With r2SCAN, we obtain for HfV4In in F-43m a unit cell volume of 394.3 Å³ and a number of formula units Z of 4.
Calculations on La2NiO4 in I4/mmm with r²SCAN+U yield a unit cell volume of 189.0 Å³ and a number of atoms in the cell of 14.
With r²SCAN+rVV10, we obtain for rhombohedral Ac2 Cl1 Ni2 in R-3m a unit cell volume (hexagonal axes, Z = 3) of 378.6 Å³ and a volume per atom of 25.24 Å³.
Calculations on Mg3S3Cl4 in Cm with r2SCAN yield a unit cell volume of 460.4 Å³ and a number of atoms in the cell of 20.
With r2SCAN, we obtain for Zn4BeS5 in I-4 a unit cell volume (20 atoms) of 368.6 Å³.
Calculations on trigonal Ce1 Re4 Zr1 in P-3m1 with PBE yield a unit cell volume (Z = 2) of 219.8 Å³.
With PBEsol, we obtain for Sc2ZnS4 in Fd-3m a unit cell volume of 1125 Å³, a number of formula units Z of 8 and a volume per atom of 20.10 Å³.
Calculations on MgCePt2P2 in P-3m1 with N12 (remark: doubtful: it relaxed to a cell whose proportions differ from the given one's by over 8%) yield a unit cell volume (Z = 1) of 100.7 Å³.
With LDA, we obtain for VW in Cmmm a unit cell volume of 56.16 Å³ and a number of formula units Z of 2.
With r2SCAN, we obtain for cubic Cu1 Mg1 Zn1 Zr1 in F-43m a unit cell volume of 266.4 Å³ and a number of formula units Z of 4.
With GFN1-xTB (tight binding), we obtain for hexagonal titanium carbide in P63/mmc a unit cell volume (Z = 2) of 46.31 Å³.
With PBEsol, we obtain for LaPtNiIn2 in P4/nmm a unit cell volume of 212.5 Å³ and a number of formula units Z of 2.
With r2SCAN, we obtain for hexagonal Cd1 Na1 Sb1 in P63/mmc a unit cell volume (6 atoms) of 170.2 Å³.
With r2SCAN, we obtain for TiTa2VC4 in I4/mmm a unit cell volume (16 atoms) of 167.4 Å³.
With r2SCAN, we obtain for Li2MgGeO4 in Pmn21 a unit cell volume of 171.7 Å³ and a number of formula units Z of 2.
With MACE-MPA-0 (machine-learned potential), we obtain for PdNiGeSi in Pm a unit cell volume of 227.4 Å³ and a number of formula units Z of 4.
Calculations on rock-salt strontium sulfide with HSE06 yield a unit cell volume of 219.5 Å³, a number of atoms in the cell of 8 and a volume per atom of 27.44 Å³.
With r²SCAN+rVV10, we obtain for monoclinic Al1 Rb6 Sb3 in P21/m a unit cell volume of 793.8 Å³, a number of formula units Z of 2 and a volume per atom of 39.69 Å³.
With r2SCAN, we obtain for rhombohedral ordered Ba0.2Sr0.8O in R-3m a unit cell volume (hexagonal axes, 30 atoms) of 538.5 Å³.
With PBEsol, we obtain for tetragonal Hf1 N1 Nb2 in P4/nmm a unit cell volume of 117.9 Å³, a number of atoms in the cell of 8 and a volume per atom of 14.74 Å³.
With LDA, we obtain for CuInSe2 in R3m a unit cell volume (hexagonal axes, 12 atoms) of 278.2 Å³ and a volume per atom of 23.18 Å³.
Calculations on cubic Co2 Sc1 Sn1 in Fm-3m with PET-OMat-S (machine-learned potential) yield a unit cell volume of 239.5 Å³ and a number of formula units Z of 4.
Calculations on monoclinic Ag2 Bi1 F8 in C2/m with r²SCAN+D3(BJ) yield a unit cell volume of 329.1 Å³ and a number of atoms in the cell of 22.
Calculations on matlockite-type lead fluorobromide with optB86b-vdW yield a unit cell volume of 133.1 Å³ and a number of formula units Z of 2.